DFT-r2SCAN predicts that Ni$_{3}$B (trinickel boride) (Cmcm, #63) has an occupation n_3d per Ni atom of 8.8, a centroid of the occupied Ni 3d PDOS (E$_{F}$ = 0) of -2.12 eV, an occupation n_2p per B atom of 2.8 and a centroid of the occupied B 2p PDOS (E$_{F}$ = 0) of -4.99 eV.
DFT-r2SCAN predicts that Ba$_{2}$Co$_{2}$P$_{2}$N (C2/m, #12) has an occupation n_5p per Ba atom of 6.0, a centroid of the occupied Ba 5p PDOS (E$_{F}$ = 0) of -13.51 eV, an occupation n_3d per Co atom of 7.7, a centroid of the occupied Co 3d PDOS (E$_{F}$ = 0) of -2.62 eV, an occupation n_3p per P atom of 4.2 and a centroid of the occupied P 3p PDOS (E$_{F}$ = 0) of -3.35 eV.
DFT-r2SCAN gives NaMgAs (P4/nmm, #129) an occupation n_4s per As atom of 1.8, a centre of gravity of the occupied As 4s states with respect to the top of the valence band of -9.74 eV, an occupation n_4p per As atom of 4.9 and a centre of gravity of the occupied As 4p states with respect to the top of the valence band of -1.56 eV.
r2SCAN+U predicts that K$_{2}$ScU$_{3}$O$_{11}$ (C2/c, #15) has an occupation n_5f per U atom of 2.4, a centre of gravity of the occupied U 5f states with respect to the top of the valence band of -2.86 eV, an occupation n_2p per O atom of 4.6 and a centre of gravity of the occupied O 2p states with respect to the top of the valence band of -3.42 eV.
DFT-r2SCAN gives Hf$_{2}$TiPd$_{4}$Sb$_{4}$ (Pm, #6) an occupation n_5d per Hf atom of 3.0, a centroid of the occupied Hf 5d PDOS (E$_{F}$ = 0) of -2.73 eV, an occupation n_3d per Ti atom of 3.0, a centroid of the occupied Ti 3d PDOS (E$_{F}$ = 0) of -1.87 eV, an occupation n_4d per Pd atom of 9.3 and a centroid of the occupied Pd 4d PDOS (E$_{F}$ = 0) of -3.72 eV.
DFT-r2SCAN gives La$_{2}$YZnO (P4/mmm, #123) an occupation n_5d per La atom of 2.3, a centroid of the occupied La 5d PDOS (E$_{F}$ = 0) of -1.42 eV, an occupation n_4f per La atom of 0.1, a centroid of the occupied La 4f PDOS (E$_{F}$ = 0) of -2.15 eV, an occupation n_4d per Y atom of 1.9 and a centroid of the occupied Y 4d PDOS (E$_{F}$ = 0) of -1.56 eV.
DFT-r2SCAN predicts that La4Ga2O9 (P21/c) has an occupation n_4p per Ga atom of 0.8, a centre of gravity of the occupied Ga 4p states with respect to the top of the valence band of -2.58 eV, an occupation n_2p per O atom of 4.8 and a centre of gravity of the occupied O 2p states with respect to the top of the valence band of -1.27 eV.
DFT-r2SCAN predicts that Sc2Ni2Sn (Immm) has an occupation n_5p per Sn atom of 3.4 and a centroid of the occupied Sn 5p PDOS (E$_{F}$ = 0) of -3.33 eV.
r2SCAN+rVV10 gives C10H10Cl6OZr (P-1) an occupation n_4d per Zr atom of 2.0, a centre of gravity of the occupied Zr 4d states with respect to the top of the valence band of -2.66 eV, an occupation n_1s per H atom of 0.7, a centre of gravity of the occupied H 1s states with respect to the top of the valence band of -4.97 eV, an occupation n_2p per C atom of 2.8 and a centre of gravity of the occupied C 2p states with respect to the top of the valence band of -4.18 eV.
DFT-r2SCAN gives MgPd (P4/mmm, #123) an occupation n_4d per Pd atom of 9.7 and a centroid of the occupied Pd 4d PDOS (E$_{F}$ = 0) of -3.29 eV.
DFT-r2SCAN predicts that MnPdRhO6 (P-31c) has an occupation n_2p per O atom of 4.8 and a centroid of the occupied O 2p PDOS (E$_{F}$ = 0) of -4.08 eV.
r2SCAN+rVV10 predicts that Fr2NpS3 (C2/c) has an occupation n_6d per Np atom of 2.5, an occupation n_5f per Np atom of 3.9, a centre of gravity of the occupied Np 5f states with respect to the top of the valence band of -1.13 eV, an occupation n_3p per S atom of 4.7 and a centre of gravity of the occupied S 3p states with respect to the top of the valence band of -2.02 eV.
DFT-r2SCAN predicts that La2Cu2Al3 (C2/m) has an occupation n_5d per La atom of 2.3, a centroid of the occupied La 5d PDOS (E$_{F}$ = 0) of -1.70 eV, an occupation n_4f per La atom of 0.1, a centroid of the occupied La 4f PDOS (E$_{F}$ = 0) of -1.44 eV, an occupation n_3d per Cu atom of 9.7 and a centroid of the occupied Cu 3d PDOS (E$_{F}$ = 0) of -3.58 eV.
DFT-r2SCAN predicts that HfCu$_{6}$Al$_{6}$ (Immm, #71) has an occupation n_5d per Hf atom of 3.4, a centroid of the occupied Hf 5d PDOS (E$_{F}$ = 0) of -2.37 eV, an occupation n_3d per Cu atom of 9.7, a centroid of the occupied Cu 3d PDOS (E$_{F}$ = 0) of -3.91 eV, an occupation n_3p per Al atom of 2.5 and a centroid of the occupied Al 3p PDOS (E$_{F}$ = 0) of -4.04 eV.
DFT-r2SCAN gives Mg$_{4}$Pt$_{2}$AlGe (P$\bar{6}$m2, #187) an occupation n_4p per Ge atom of 3.6 and a centroid of the occupied Ge 4p PDOS (E$_{F}$ = 0) of -3.72 eV.
DFT-r2SCAN predicts that Na$_{5}$LuW$_{4}$O$_{16}$ (I4$_{1}$/a, #88) has an occupation n_2p per O atom of 4.9 and a centre of gravity of the occupied O 2p states with respect to the top of the valence band of -1.95 eV.